Simulation summary

[PBEsol] SrLaPt2P2 (space group P-3m1): cell volume V (6 atoms) = 126.1 Å³
[PET-OMat-S (machine-learned potential)] Mn6Pt2PdNi (space group P4mm): unit-cell volume = 140.9 Å³, number of formula units Z = 1
[WC] zinc-blende GeC (space group F-43m): unit cell volume (Z = 4) = 96.24 Å³
[PET-OMat-S (machine-learned potential)] Ba2ZrTiO6 (space group P4/mmm): unit cell volume = 142.0 Å³, number of atoms in the cell = 10
[OFR2] Zr2Ti2GeSi (space group P4mm): cell volume V = 105.6 Å³, number of atoms in the cell = 6
[r²SCAN+U] BaMnO2 (space group C2/c): volume of the unit cell = 825.6 Å³, number of atoms in the cell = 48
[r²SCAN+D4] Al2TeSe (space group P-6m2): volume of the conventional unit cell = 225.8 Å³, number of formula units Z = 2
[PBEsol] BaRh2P2 (space group I4/mmm): unit cell volume (Z = 2) = 191.5 Å³